Computed values

tetragonal Li$_{2}$CaOS in No. 123 by MS-PBEl → volume of the unit cell (Z = 1) 74.49 Å³
orthorhombic Al$_{2}$SeO$_{6}$ in No. 58 by r2SCAN meta-GGA → volume of the conventional unit cell (18 atoms) 169.4 Å³